First-principles data

r2SCAN predicts that hexagonal Al3AuPd5 (space group P63/mcm, no. 193) has a DOS at the Fermi level (SOC included) of 0.32 per eV per atom.